Crystal, Space group, Case, Theory, Remark, Surface ionization potential [eV]
aluminium iodide (AlI3), "C2/m, monoclinic", (001) facet, r2SCAN, -, 6.66
YCu7O12 (yttrium copper oxide), "Im-3, cubic", "(211) facet, O-terminated, with 2 Cu (out of YCu3) and O beneath, from the bulk band edges", r2SCAN, -, 6.59
KGaSe2, C2/c, "(001) surface, 5.4 Å film", optB88-vdW, -, 5.09
CsScCdBr6 (cesium scandium cadmium bromide), "P312, trigonal", "(11-20) facet, 3.5 Å thick film", HISS, -, 7.64
KNdGeS4, "P21, monoclinic", "(001) facet, K-terminated, with S beneath, from the bulk band edges", HSE06, 4f levels left out, 4.87
SrZnPF, "P4/nmm, tetragonal", "(101) facet, P-terminated, with ZnF beneath, from the bulk band edges", r2SCAN, -, 4.59
magnesium ferrite (MgFe2O4), "Cmcm, orthorhombic", "(100) facet, MgFe2O4-terminated, with MgFe2O4 beneath, from the bulk band edges", HSE06, -, 6.76
alpha-sodium antimony disulfide, -, "(001) facet, 11.3 Å thick film", PBEsol, -, 4.63
La3AlTiS7 (lanthanum aluminum titanium sulfide), "P63, hexagonal", "(10-11) facet, terminated by a half-occupied layer of S, with S beneath, from the bulk band edges", r2SCAN, -, 4.33
Mg3Se2S, "P-3m1, trigonal", (01-12) facet, r2SCAN, -, 5.36
anduoite (ruthenium diarsenide), -, "(101) facet, As-terminated, with Ru beneath, from the bulk band edges", r2SCAN, -, 4.99
scheelite calcium tungsten oxide, -, "(101) facet, CaO-terminated, with O beneath, from the bulk band edges", HSE06, -, 7.19
Co2SiO4, Pnma, "(100) surface, ending in Co over 2 O, from the bulk band edges", HSE06, -, 5.95
HfV2O6 (hafnium vanadium oxide), "C2/m, monoclinic", "(110) facet, 6.5 Å thick film", PBEsol, -, 4.75
Ba3Fe2WO9 (barium iron tungsten oxide), "P63mc, hexagonal", "(10-10) facet, terminated by BaO (out of Ba2FeWO2), with 2 O, BaFeWO (out of Ba2FeWO2) and 4 O beneath, from the bulk band edges", HSE06, -, 5.22
ErCu3Se3 (erbium copper selenide), "P-31m, trigonal", (11-21) facet, r2SCAN, 4f levels left out, 4.59